Simulation summary

Q: What does r2SCAN meta-GGA give for BiSO₃F (P2₁/m)?
A: The unit-cell volume is 207.6 Å³, the number of atoms in the cell is 12 and the volume per atom is 17.30 Å³.

Task: estimate the DFT (PBE) result for LiY₂F₇ (P4/mbm).
Answer: unit-cell volume 332.2 Å³ and number of atoms in the cell 20

Q: What does r2SCAN meta-GGA give for Li₂Ni₃Co₂O₈ (P1̄)?
A: The unit-cell volume is 134.4 Å³ and the number of atoms in the cell is 15.

Q: What does rVV10 give for CuZnSb (Cmcm)?
A: The unit-cell volume is 240.9 Å³ and the number of atoms in the cell is 12.

Q: What does DFT (PBEsol) give for SrAuZn (Imma)?
A: The unit-cell volume is 258.8 Å³, the number of formula units Z is 4 and the volume per atom is 21.56 Å³.

Q: What does MACE-MPA-0 (machine-learned potential) give for InTe (Fm3̄m)?
A: The unit-cell volume is 249.6 Å³ and the number of atoms in the cell is 8.

Q: What does PET-OMAD-S (machine-learned potential) give for PbMg₂SSe₂ (P3̄m1)?
A: The unit-cell volume (Z = 1) is 131.2 Å³.

Task: estimate the r2SCAN meta-GGA result for RbLiCdF₆ (P312).
Answer: unit-cell volume (9 atoms) 151.9 Å³

Task: estimate the DFT (PBE) result for GeSi₃ (P3).
Answer: unit-cell volume 255.0 Å³ and number of formula units Z 3

Q: What does r2SCAN meta-GGA give for Rb₂LaNpO₆ (Fm3̄m)?
A: The unit-cell volume (Z = 4) is 692.4 Å³ and the volume per atom is 17.31 Å³.

Q: What does MACE-MPA-0 (machine-learned potential) give for AlInSe2 (Cm)?
A: The unit-cell volume is 198.3 Å³, the number of formula units Z is 2 and the volume per atom is 24.79 Å³.

Task: estimate the rVV10 result for NiC₄N₂H₈O₄ (C2/m).
Answer: unit-cell volume (Z = 2) 322.5 Å³

Q: What does rVV10 give for Sn2W2S3Se5 (Pm)?
A: The unit-cell volume is 281.8 Å³, the number of formula units Z is 1 and the volume per atom is 23.49 Å³.

Q: What does r2SCAN meta-GGA give for Mg3B2N4 (Ibam)?
A: The unit-cell volume is 520.9 Å³, the number of atoms in the cell is 36 and the volume per atom is 14.47 Å³.

Q: What does r2SCAN meta-GGA give for SrMg₃Pt₂ (P6/mmm)?
A: The unit-cell volume is 128.5 Å³ and the number of formula units Z is 1.

Q: What does PET-OMat-S (machine-learned potential) give for NiAg3 (P4/mmm)?
A: The unit-cell volume (Z = 1) is 63.65 Å³.

Task: estimate the r2SCAN meta-GGA result for CaNiBN (P4/nmm).
Answer: unit-cell volume (8 atoms) 93.28 Å³ and volume per atom 11.66 Å³

Q: What does r2SCAN meta-GGA give for Ba2CaMoO6 (Fm-3m)?
A: The unit-cell volume (40 atoms) is 590.8 Å³.

Task: estimate the DFT (PBEsol) result for Ti₃AlC (Pm3̄m).
Answer: unit-cell volume 71.10 Å³, number of formula units Z 1 and volume per atom 14.22 Å³

Q: What does DFT-LDA give for ordered Ba₀.₅Ca₀.₅Te (R3̄m)?
A: The unit-cell volume (hexagonal axes) is 421.4 Å³ and the number of atoms in the cell is 12.

Task: estimate the PET-MAD-S 1.6 (machine-learned potential) result for CuAl₂ (I4/mmm).
Answer: unit-cell volume 84.86 Å³ and number of formula units Z 2

Task: estimate the r2SCAN meta-GGA result for CoPt₄Zn (P4/mmm).
Answer: unit-cell volume (Z = 1) 85.56 Å³ and volume per atom 14.26 Å³

Q: What does r2SCAN meta-GGA give for Fe₅Pt₂ (R3̄m)?
A: The unit-cell volume (hexagonal axes) is 275.9 Å³ and the number of atoms in the cell is 21.

Task: estimate the r2SCAN meta-GGA result for WTa5Al2 (P-4m2).
Answer: unit-cell volume (8 atoms) 135.9 Å³

Task: estimate the r2SCAN+rVV10 result for Ni4AlPSe4 (P-3m1).
Answer: unit-cell volume 687.2 Å³ and number of atoms in the cell 40

Q: What does vdW-DF3-opt2 give for Pb₃Ta₂S₄ (R3̄m)?
A: The unit-cell volume (hexagonal axes) is 614.0 Å³ and the number of atoms in the cell is 27.

Q: What does r2SCAN+D3(BJ)-ATM give for Cd₂SeTe (P4̄m2)?
A: The unit-cell volume is 126.1 Å³ and the number of formula units Z is 1.

Task: estimate the r2SCAN meta-GGA result for LiNi₂Si (Fm3̄m).
Answer: unit-cell volume (16 atoms) 165.1 Å³

Task: estimate the optB88-vdW result for L12 Au₃Ag.
Answer: unit-cell volume 71.33 Å³ and number of formula units Z 1

Task: estimate the r2SCAN meta-GGA result for FeRh3Be16Al4 (P-43m).
Answer: unit-cell volume (Z = 1) 222.7 Å³

Q: What does DFT (PBEsol) give for In₄PAsBi₂ (P4̄2m)?
A: The unit-cell volume (8 atoms) is 255.7 Å³.

Task: estimate the DFT (PBEsol) result for H-LaBO₃.
Answer: unit-cell volume (10 atoms) 125.7 Å³ and volume per atom 12.57 Å³